Simulation summary

- triclinic C20H20Cl4I2N4 [P-1]: r2SCAN+rVV10 elastic constant (C24) 6.8 GPa, elastic constant (C25) 2.6 GPa, elastic constant (C26) 3.0 GPa, elastic constant (C34) 2.1 GPa, elastic constant (C35) -3.8 GPa, elastic constant (C36) 1.9 GPa